First-principles data

CsYTe$_4$ [P4/nbm, no. 125] was studied in r²SCAN+rVV10, where its unit cell volume equals 442.2 Å³ and its number of formula units Z equals 2.

CaCdSn$_2$ [P4/mmm, no. 123] was studied in DFT-PBEsol, where its unit cell volume (4 atoms) equals 98.68 Å³.